Calculated properties

[r²SCAN] CuZn3InS5 in P1 (remark: signs depend on the cell's orientation): linear EO (Pockels) coefficient r61 = -0.10 pm/V, linear EO (Pockels) coefficient r22 = 0.07 pm/V, linear EO (Pockels) coefficient r43 = -0.04 pm/V, linear EO (Pockels) coefficient r41 = -0.02 pm/V, linear EO (Pockels) coefficient r63 = 0.02 pm/V, linear EO (Pockels) coefficient r52 = -0.01 pm/V
[r²SCAN] Ce3Ru2Au2Si4 in #71: ρλ along the worst axis = 42.5 ×10⁻¹⁶ Ω m²